Computed values

Crystal & Space group & Method & Result \\
\hline
MgCu8Ga3 & No. 156 & r²SCAN & volume-normalised absorption cross-section of a small spherical particle in water over 400–700 nm 14 μm²/μm³; volume-normalised absorption cross-section of a small spherical particle in water over 700–1350 nm 2.9 μm²/μm³ \\
Ag4ZnIn & C2/m & r²SCAN & number of 4d electrons per silver atom in filled states 9.8; band center ε_4d − E_F of occupied Ag states -5.10 eV; number of 3d electrons per zinc atom in filled states 10; band center ε_3d − E_F of occupied Zn states -7.75 eV; number of 5s electrons per indium atom in filled states 1.5; band center ε_5s − E_F of occupied In states -5.92 eV \\